{"compound": "ReNCl4", "space_group": "I4, no. 79", "method": "r²SCAN+rVV10", "cell volume V (12 atoms) [Å³]": 270.3}
{"compound": "Mn", "space_group": "Im-3m, no. 229", "method": "RPBE", "remark": "not the ground state; doubtful: the cell isn't fully relaxed", "cell volume V (2 atoms) [Å³]": 22.50}
{"compound": "ordered AlP0.8Sb0.2", "space_group": "Imm2, no. 44", "method": "r2SCAN", "cell volume V [Å³]": 441.6, "number of atoms in the cell": 20, "volume per atom [Å³]": 22.08}
{"compound": "In4AlP5", "space_group": "Imm2, no. 44", "method": "PET-OMat-S (machine-learned potential)", "cell volume V [Å³]": 503.2, "number of formula units Z": 2}
{"compound": "KAg6F3", "space_group": "R-3m", "method": "r2SCAN", "cell volume V (hexagonal axes) [Å³]": 1078, "number of formula units Z": 6}
{"compound": "GaAlO3", "space_group": "Pm-3m, no. 221", "method": "PBE", "cell volume V (Z = 1) [Å³]": 49.68}
{"compound": "Au2PdInSn4", "space_group": "P2/m", "method": "PET-OMat-S (machine-learned potential)", "cell volume V (Z = 1) [Å³]": 196.1}
{"compound": "SnPb3Ge4", "space_group": "P3m1, no. 156", "method": "PBE", "cell volume V (Z = 2) [Å³]": 519.3}